r2SCAN meta-GGA predicts that CrRh₄Al₃ (space group Pmmm) has a second-order elastic constant C11 of 316 GPa, a second-order elastic constant C12 of 153 GPa, a second-order elastic constant C13 of 151 GPa, a second-order elastic constant C22 of 356 GPa, a second-order elastic constant C23 of 113 GPa and a second-order elastic constant C33 of 361 GPa. r2SCAN meta-GGA predicts that LaBN (space group Cmcm) has a g(E_F) of 0.27 per eV per atom.